Calculations on RbKHg2As2 [P-3m1] with r²SCAN+rVV10 yield an ε$_{2}$ at 0.5 eV excluding the intraband (Drude) term of 12, an ε$_{2}$ at 0.75 eV excluding the intraband (Drude) term of 8.2, an ε$_{2}$ at 1 eV excluding the intraband (Drude) term of 7.7, an ε$_{2}$ at 1.25 eV excluding the intraband (Drude) term of 7.1, an ε$_{2}$ at 1.5 eV excluding the intraband (Drude) term of 5.6 and an ε$_{2}$ at 2 eV excluding the intraband (Drude) term of 4.8.